DFT results

formula, space group, case, functional, remark, result
SnPN3, P21, -, DFT (r2SCAN), -, formation energy -0.12 eV/atom
RbLuRuH6, F-43m, -, hybrid DFT (HSE06), -, theoretical smallest direct gap 3.612 eV
LaScAu4, P4/mmm, -, DFT (r2SCAN), -, reflectance (450 nm) 49 %; reflectance (550 nm) 44 %; reflectance (633 nm) 48 %; reflectance (650 nm) 51 %
Ba2Sn3O8, C2/m, n-type carriers, HSE06 with spin–orbit coupling, -, highest power factor over relaxation time (300 K) 2.6 ×10¹⁰ W/(m K² s); highest power factor over relaxation time (600 K) 7.2 ×10¹⁰ W/(m K² s); highest power factor over relaxation time (900 K) 13 ×10¹⁰ W/(m K² s)
HfZn2Ga, P4/mmm, -, DFT (r2SCAN), -, shear modulus 77.3 GPa; Young's modulus 190 GPa; Poisson ratio 0.23; density 9.84 g/cm³; hydrostatic bulk modulus 117 GPa; universal anisotropy index 0.10
wurtzite aluminium nitride, -, Sc substituting for Al paired with Si substituting for Al, hybrid DFT (HSE06), -, binding energy (positive if they attract) (Fermi level at the valence band's top) 0.09 eV; binding energy (positive if they attract) (Fermi level at mid-gap) 0.09 eV; binding energy (positive if they attract) (Fermi level at the conduction band's bottom) 0.73 eV; binding energy (positive if they attract) (between neutral defects) 0.57 eV
CoNi4PdB2, Pmn21, -, DFT (PBEsol), -, bulk modulus 248 GPa
CuInI2Br2, P1, -, r2SCAN+rVV10, -, electron mass (at 12° from [110]) 0.37 m_e; electron mass (at 12° from [1−10]) 0.40 m_e; electron mass (at 9° from the normal to the ab plane) 0.53 m_e
Ba2CuAu2, C2/m, -, DFT (r2SCAN), -, colour CIELAB (L*) 76; colour CIELAB (a*) 1; colour CIELAB (b*) 10; colour CIELAB (C*) 10
Ti3Tl/a-SiO2 interface, -, -, DFT (r2SCAN), a learned potential made the glass, effective work function 4.117 eV; work function of the parted electrode 3.894 eV; unrelaxed work of separation 1.085 J/m²
La8CoNiRh2, Cmmm, -, DFT (r2SCAN), -, wavelength (dip in reflectance) 450 nm; reflectance (dip in reflectance) 43 %
Y10NiAl3, P63/mmc, -, DFT (r2SCAN), the magnetic order is undecided, largest atomic moment 0.15 μB; magnetisation 0.07 T; size of the spin polarisation at Fermi level 9 %
Sc6PtGa5, Cmmm, -, DFT (r2SCAN), -, reflectance (450 nm) 50 %; reflectance (550 nm) 54 %; reflectance (633 nm) 55 %; reflectance (650 nm) 55 %
Mn3OF8, P-1, -, r2SCAN+U, -, theoretical least direct gap 0.52 eV
La6Mg23Ir, Fm-3m, -, DFT (r2SCAN), -, interband ε2 (3 eV) 10; interband ε2 (5 eV) 3.3
amorphous silicon-tellurium (33 at.% Si and 67 at.% Te), -, -, r2SCAN+rVV10, a learned potential made the glass; this method failed its lab check; its conductivities tend to be low, Allen-Feldman thermal conductivity (600 K) 0.120 W/(m K)